Computed values

r2SCAN+rVV10 gives scheelite-type CaMoO4 (I41/a) a unit cell volume (Z = 4) of 306.0 Å³ and a volume per atom of 12.75 Å³.
r2SCAN meta-GGA gives NaRuF4 (Fdd2) a unit cell volume of 617.3 Å³ and a number of formula units Z of 8.
DFT (PBEsol) predicts that Tl3SbS3 (No. 8) has a unit cell volume of 451.9 Å³, a number of formula units Z of 2 and a volume per atom of 32.28 Å³.
DFT (PBEsol) predicts that HfSi2 (No. 180) has a unit cell volume (9 atoms) of 142.1 Å³.
r2SCAN+rVV10 gives Pb4I3Br5 (P3m1) a unit cell volume of 452.6 Å³ and a number of formula units Z of 1.
r2SCAN+rVV10 predicts that AgIn2AsTe2 (Cc) has a unit cell volume (Z = 4) of 759.6 Å³.
HSE06+D3 predicts that Sr2H2S3 (No. 164) has a unit cell volume of 158.4 Å³, a number of atoms in the cell of 7 and a volume per atom of 22.63 Å³.
PET-OMat-S (machine-learned potential) gives InTe-I a unit cell volume (Z = 8) of 540.6 Å³.